First-principles data

## Ti2BC (Cmcm)
PBEsol, quasi-harmonic to first order, at constant pressure results
C_p at 300 K (PBEsol): 70.8 J/(mol K)

## PaScOs2 (Fm-3m)
PBEsol, quasi-harmonic to first order, at constant pressure results
C_p at 300 K (PBEsol): 100.0 J/(mol K)

## CrB-type molybdenum monoboride (MoB)
PBEsol, quasi-harmonic to first order, at constant pressure results
C_p at 300 K (PBEsol): 37.8 J/(mol K)
measured: MoB (phase not stated): heat capacity = 39.42 J/(mol K) (298.16 K)

## silver iodate (AgIO3) (P212121)
PBEsol, quasi-harmonic to first order, at constant pressure, with the electrons' part, if any results
C_p at 300 K (PBEsol): 107.0 J/(mol K)
measured: AgIO3 (Pca21): heat capacity = 102.9 J/(mol K) (single crystal, 298 K)

## Ba3Mg3CuHg2 (P-62m)
PBEsol, quasi-harmonic to first order, at constant pressure, with the electrons' part, if any results
C_p at 300 K (PBEsol): 232.2 J/(mol K)

## AuAl8 (Cmmm)
PBEsol, quasi-harmonic to first order, at constant pressure, with the electrons' part, if any results
C_p at 300 K (PBEsol): 215.1 J/(mol K)

## TbNi2As2 (P4/nmm)
PBEsol, quasi-harmonic to first order, at constant pressure, with the electrons' part, if any results
C_p at 300 K (PBEsol): 121.5 J/(mol K)

## CsCl-type TbCd
PBEsol, quasi-harmonic to first order, at constant pressure, with the electrons' part, if any results
C_p at 300 K (PBEsol): 51.6 J/(mol K)

## LiLa3Bi5 (P63/mcm)
PBEsol, quasi-harmonic to first order, at constant pressure, with the electrons' part, if any results
C_p at 300 K (PBEsol): 232.2 J/(mol K)

## Re3As7 (Im-3m)
PBEsol, quasi-harmonic to first order, at constant pressure, with the electrons' part, if any results
C_p at 300 K (PBEsol): 239 J/(mol K)
measured: heat capacity = 248.64 J/(mol K) (single crystal, 298.15 K)

## B2 TmTl
PBEsol, quasi-harmonic to first order, at constant pressure results
C_p at 300 K (PBEsol): 52.0 J/(mol K)

## Ac4Ir3 (I-43d)
PBEsol, quasi-harmonic to first order, at constant pressure, with the electrons' part, if any results
C_p at 300 K (PBEsol): 178.5 J/(mol K)

## HgInSbTe (R3m)
PBEsol, quasi-harmonic to first order, at constant pressure, with the electrons' part, if any results
C_p at 300 K (PBEsol): 97.6 J/(mol K)

## NiSi4P3 (Pmm2)
PBEsol, quasi-harmonic to first order, at constant pressure, with the electrons' part, if any results
C_p at 300 K (PBEsol): 165.6 J/(mol K)

## ZnGa3As4 (P-43m)
PBEsol, quasi-harmonic to first order, at constant pressure, with the electrons' part, if any results
C_p at 300 K (PBEsol): 190.4 J/(mol K)

## Ca3Zn6Ga5 (Immm)
PBEsol, quasi-harmonic to first order, at constant pressure, with the electrons' part, if any results
C_p at 300 K (PBEsol): 350 J/(mol K)

## Cs2Nb3Tc3S6 (Pm)
PBEsol, quasi-harmonic to first order, at constant pressure results
C_p at 300 K (PBEsol): 323 J/(mol K)

## PrRu2B2 (Fddd)
PBEsol, quasi-harmonic to first order, at constant pressure results
C_p at 300 K (PBEsol): 103.5 J/(mol K)

## CaCuSb (P-62m)
PBEsol, quasi-harmonic to first order, at constant pressure results
C_p at 300 K (PBEsol): 75.0 J/(mol K)

## Tm2Cd6Zn (C2/m)
PBEsol, quasi-harmonic to first order, at constant pressure, with the electrons' part, if any results
C_p at 300 K (PBEsol): 230.4 J/(mol K)

## NaAgTe (P4/nmm)
PBEsol, quasi-harmonic to first order, at constant pressure, with the electrons' part, if any results
C_p at 300 K (PBEsol): 78.0 J/(mol K)

## ErAg2In (Fm-3m)
PBEsol, quasi-harmonic to first order, at constant pressure, with the electrons' part, if any results
C_p at 300 K (PBEsol): 102.0 J/(mol K)

## Ti2CN (R-3m)
PBEsol, quasi-harmonic to first order, at constant pressure results
C_p at 300 K (PBEsol): 72.4 J/(mol K)

## GaAlSb2 (P-4m2)
PBEsol, quasi-harmonic to first order, at constant pressure, with the electrons' part, if any results
C_p at 300 K (PBEsol): 93.6 J/(mol K)